First-principles data

With r2SCAN, we obtain for F$_{6}$FrIr (C2/m) a Curie–Weiss θ of -3.8 K. Calculations on Y5Ni2Te (I4/mcm) with r2SCAN yield a principal EFG component V$_{zz}$ at the Ni site of -1.97 ×10²¹ V/m², a η$_{Q}$(Ni) of 0.53, a magnitude of the Ni quadrupole coupling constant of 7.72 MHz, a frequency of the uppermost Ni NQR line of 4.04 MHz, a principal EFG component V$_{zz}$ at the Te site of 3.92 ×10²¹ V/m² and a η$_{Q}$(Te) of 0.00. With r2SCAN, we obtain for Ga$_{2}$MoZn (I4/mmm) a ⟨V$_{Bader}$⟩(Mo) of 16.6 Å^3, a ⟨V$_{Bader}$⟩(Zn) of 12.8 Å^3 and a ⟨V$_{Bader}$⟩(Ga) of 14.4 Å^3. Calculations on CsF$_{9}$Pu$_{3}$ (Amm2) with r2SCAN yield an effective density of states at the valence band edge at room temperature of 1.2e+20 cm^-3 and a VB1–VB2 splitting in the spin channel of the VBM of 0.38 eV. Calculations on Fe$_{5}$Ir$_{2}$Rh (I4/mmm) with r2SCAN yield a μ$_{0M}$ of 2.05 T and a spin polarization at the Fermi level of -32 %. With r2SCAN, we obtain for CdKNaO$_{2}$ (C2/m) a ΔE$_{hull}$ of 22 meV/atom, a cohesive energy of 3.04 eV per atom and a D$_{calc}$ of 3.84 g cm⁻³. Calculations on Co$_{2}$O$_{3}$S$_{2}$Sc$_{2}$ (Imm2) with r2SCAN yield a net magnetization of 0.0 Bohr magnetons per atom. Calculations on Br$_{6}$KPbRh (P$\bar{3}$1c) with r2SCAN+rVV10 yield a 3p-projected electron count per K site in the occupied bands of 6.0, a centroid of the occupied K 3p PDOS (E$_{VBM}$ = 0) of -12.71 eV, a 6s-projected electron count per Pb site in the occupied bands of 2.0, a centroid of the occupied Pb 6s PDOS (E$_{VBM}$ = 0) of -6.75 eV, a 6p-projected electron count per Pb site in the occupied bands of 1.4 and a 4d-projected electron count per Rh site in the occupied bands of 7.8. With r2SCAN, we obtain for Ca$_{6}$PdPt$_{5}$ (Cmmm) an unscreened Drude plasma frequency ħω_p of 3.25 eV, a lowest principal unscreened plasma frequency of 3.05 eV, a lowest plasmon energy of 10.47 eV, a localised surface plasmon Q factor (−ε$_{1}$/ε$_{2}$) for 633 nm light of 1.2, a total solar absorptance of an opaque surface of 32 % and a daylight transmittance of a 10 nm film of 36 %. With LDA, we obtain for B1 PbSe a cell length a of 6.038 Å. Experiment gives it a = 6.125 Å (cubic). Calculations on p-type transport in AgCuGa$_{2}$Se$_{2}$Te$_{2}$ (C2) with HSE06 with spin–orbit coupling yield a peak thermoelectric power factor per relaxation time at room temperature for a thermopower magnitude of 100 μV/K or more of 4.7 ×10¹⁰ W/(m K² s) and a peak thermoelectric power factor per relaxation time at 600 K for a thermopower magnitude of 100 μV/K or more of 25 ×10¹⁰ W/(m K² s). With r2SCAN, we obtain for Li$_{2}$MnSe$_{4}$V (P2/m) a nearest-neighbour V–Se distance of 2.57 Å, a nearest-neighbour Mn–Se distance of 2.58 Å and a nearest-neighbour Li–Se distance of 2.73 Å. Calculations on Hf$_{3}$Ir$_{2}$Zn (P4/mmm) with r2SCAN yield an average net Bader charge per Hf atom of 1.58 e, an average net Bader charge per Ir atom of -1.90 e and an average net Bader charge per Zn atom of -0.96 e. With r2SCAN, we obtain for BrFOPb$_{2}$ (Cmme) a ΔE$_{hull}$ of 0.0 meV/atom, a cohesive energy of 3.82 eV per atom, a D$_{calc}$ of 7.96 g cm⁻³ and a formation energy E$_{f}$ calculated with spin–orbit coupling (SOC) of -1.565 eV per atom. With r2SCAN, we obtain for As$_{2}$Ca$_{2}$Mn (Cmc2$_{1}$) a dE_g/dP of -33.8 meV/GPa, a computed volume deformation potential of the band gap a$_{V}$ of 1.69 eV, a computed a$_{V}$ (lowest direct gap) of 1.70 eV, a volume dependence of the magnetic moment, ∂ln m/∂ln V of 0.19 and a K of 50.1 GPa. Calculations on the ilmenite-type CaO$_{3}$Sn (0001) surface with r2SCAN yield a surface energy σ of 0.9 J/m2.